First-principles data

crystal & space group & system & measured & theory & remark & result \\
\hline
Ti₃Si & I4̄ & - & - & r2SCAN meta-GGA & - & max. atomic-sphere spin moment ms 0.40 μB; splitting between spin-up and spin-down bands averaged over the top 1 eV of filled states 0.026 eV; average spin splitting in the lowest 1 eV of unoccupied states 0.043 eV; largest transport spin polarization 17 %; E(best non-AM order) − E(best AM order) -0.3 meV per magnetic atom \\
melilite-type Ba₂CoSi₂O₇ & - & temp. 600 K & - & r2SCAN+U & - & a-axis phonon thermal conductivity κph 1.7 W m-1 K-1; lattice thermal conductivity along the b axis 1.7 W m-1 K-1; lattice thermal conductivity κl in the c direction 1.4 W m-1 K-1 \\
La₂Ge₃Si & Fmmm & - & - & r2SCAN meta-GGA & - & average Bader charge of La 1.46 e; average Bader charge of Ge -0.78 e; average Bader charge of Si -0.58 e \\
YCu₂BiO₂Se₂ & Cmm2 & pressurized to 10 GPa & - & r2SCAN meta-GGA & - & cell volume per atom 15.3 Å3/atom \\
hexagonal K₃P(101̄0) deposited on tetragonal CuGaSe₂(103) & - & - & - & r2SCAN+rVV10 & - & work of separation (WoS) 1.07 J/m2; minimum interfacial distance 2.30 angstrom; interfacial dipole shift -3.13 eV \\
Ni₂Cu₃ & R3̄m & - & - & r2SCAN meta-GGA & - & ⟨V_Bader⟩(Ni) 11.1 Å^3; ⟨V_Bader⟩(Cu) 10.9 Å^3 \\
Ba₂CaWO₆ & C2/m & - & - & r2SCAN meta-GGA & - & Ba 5p PDOS per atom integrated over occupied states 5.9; occupied Ba 5p band center relative to the valence band maximum -10.63 eV; W 5d PDOS per atom integrated over occupied states 3.1; occupied W 5d band center relative to the valence band maximum -3.77 eV; O 2p PDOS per atom integrated over occupied states 5.1; occupied O 2p band center relative to the valence band maximum -1.75 eV \\
Ba2CuTeO6 & I4/mmm & - & - & r2SCAN meta-GGA & - & electron density-of-states effective mass 5.7 m0; effective conduction band density of states (300 K) 3.4e+20 cm⁻³; energy separation to the next conduction band of the same spin 1.86 eV; hole effective mass 1.6 m0; mh* (DOS) 1.7 m0; NV (300 K) 5.5e+19 cm⁻³ \\
β-Ca2SiO4 & P21/c & - & density = 3.31 g/cm³ (β (larnite), X-ray density) & DFT-LDA & - & density 3.50 g/cm^3; decomposition energy (negative if stable) 5 meV/atom \\
KScSe₂ & P3m1 & - & - & DD-RSH-CAM & - & computed bandgap 3.10 eV \\
SrLaAuTe₃ & Cmcm & - & - & r2SCAN+rVV10 & - & energy above the hull (EAH) 45 meV/atom; cohesive energy of the solid 4.37 eV per atom; density 6.95 g/cm^3; E_form (SOC) -1.447 eV per atom \\
Sc4GeTe3 & Cmmm & - & - & r2SCAN meta-GGA & - & thermal pressure coefficient along the a axis at 300 K 2.5 MPa/K; thermal pressure coefficient along the b axis at 300 K 2.5 MPa/K; temperature derivative of thermal pressure in the c direction at 300 K 2.6 MPa/K \\
MoNi₇ & Fm3̄m & - & - & PBEsol+SOC & - & total magnetic moment per atom 0.13 μB per atom \\
BaSrPbF₆ & Imm2 & -1% [100] uniaxial strain & - & DFT (PBEsol) & - & computed Eg^dir 5.157 eV \\
double perovskite Ba₂YSbO₆ & - & Zr atom occupying an Y lattice site, at the chemical potential limit most favorable to the defect & - & r2SCAN with HSE06 band edges & - & E_form at the VBM (q = +1) -3.04 eV; E_form at the VBM (q = -1) 6.10 eV \\
Ti₂Ni₂InBi & I4̄2d & - & - & r2SCAN meta-GGA & - & second-order elastic constant C11 221 GPa; second-order elastic constant C12 77.5 GPa; second-order elastic constant C13 76.7 GPa; second-order elastic constant C33 215 GPa; second-order elastic constant C44 59.4 GPa; second-order elastic constant C66 59.6 GPa \\
LiCa2NpSe4 & P2/m & - & - & r2SCAN+rVV10 & - & total magnetic moment per atom 0.50 μB per atom \\
YWN3 & C2/c & Y vacancy, site 4e at 0 0.71 0.25, in the growth that favours it most & - & r2SCAN with HSE06 band edges & further charges may be stable & ΔHf (EF = E_VBM + Eg/2) 6.22 eV \\
La₃Pt₄Sn₄ & Immm & - & - & r2SCAN meta-GGA & - & cell volume per atom 23.2 Å3/atom \\
K2GeF6 & P-3m1 & - & - & r2SCAN meta-GGA & - & Ge quadrupolar coupling magnitude 4.56 MHz; frequency of the uppermost Ge NQR line 0.760 MHz; principal component of the electric field gradient at the fluorine site 13.2 ×10²¹ V/m²; EFG asymmetry parameter η at the F site 0.10 \\
MgSn₂O₅ & Cmcm & temp. 600 K & - & r2SCAN meta-GGA & - & third- to second-order force ratio F3/F2 in percent at classical thermal displacements 19; four-phonon percentage of the total scattering rate of heat-carrying phonons 19; percentage of lattice thermal conductivity from wave-like tunnelling 10 \\
PbTeO₃ & P4₁ & N atom occupying an O lattice site, site at 0.06 0.88 0.95, multiplicity 4, Wyckoff letter a & - & r2SCAN with HSE06 band edges & - & emission FWHM at 300 K for electron capture in charge state 0 0.61 eV \\
Li2YAsO & P4/mmm & - & - & r2SCAN meta-GGA & - & O 2p PDOS per atom integrated over occupied states 5.2; occupied O 2p band center relative to the valence band maximum -3.94 eV \\
LiInNpBr6 & P-31c & - & - & r2SCAN+rVV10 & - & E_form -1.45 eV per atom \\
C9H15CoNO7P2 & Cc & - & - & r2SCAN+rVV10 & - & bulk modulus divided by modulus of rigidity 2.25; longitudinal elastic wave velocity (vl) 4.87 km/s; vt 2.57 km/s; mean sound speed 2.88 km/s; θ_Debye 413 K; κ_min 1.3 W m-1 K-1 \\
Mg₄In₃Sn & Pmma & - & - & r2SCAN meta-GGA & - & ε′(633 nm) -27; Im(ε) at 633 nm 21 \\
Sc4GaAsTe2 & P2/m & - & - & r2SCAN meta-GGA & - & reflectivity (450 nm) 39 %; reflectivity (550 nm) 35 %; reflectivity (633 nm) 38 %; reflectivity (650 nm) 39 % \\
AmNi₂GeP & I4mm & - & - & r2SCAN meta-GGA & - & Ge quadrupolar coupling magnitude 49.5 MHz; frequency of the uppermost Ge NQR line 8.25 MHz; principal component of the electric field gradient at the phosphorus site 5.90 ×10²¹ V/m²; EFG asymmetry parameter η at the P site 0.00 \\
BSCl & Pnma & - & - & r2SCAN+rVV10 shifted to the HSE06 gap & - & a-axis refractive index at 589 nm 2.11; refractive index for 589 nm light polarised parallel to the b-axis 2.17; refractive index nc at 589 nm 2.22 \\
Al2Ge2O7 & C2/c & Cl on O's site, site 4e at 0 0.67 0.25, in the growth that favours it most & - & r2SCAN with HSE06 band edges & - & E_form at the VBM (q = +1) -1.61 eV; E_form at the VBM (q = -1) 6.60 eV \\
TeO3 & R-3c & interstitial Te, in equilibrium with the phases into which the crystal would decompose & - & r2SCAN with HSE06 band edges & - & E_form at the VBM (q = +6) -5.61 eV; E_form at the VBM (q = +5) -5.04 eV; E_form at the VBM (q = +4) -4.45 eV \\
CsLaGeSe4 & P21 & - & - & r2SCAN+rVV10 & - & principal component of the electric field gradient at the cesium site 5.45 ×10²¹ V/m²; EFG asymmetry parameter η at the Cs site 0.41; Cs quadrupolar coupling magnitude 0.452 MHz; frequency of the uppermost Cs NQR line 0.095 MHz; principal component of the electric field gradient at the lanthanum site -6.66 ×10²¹ V/m²; EFG asymmetry parameter η at the La site 0.37 \\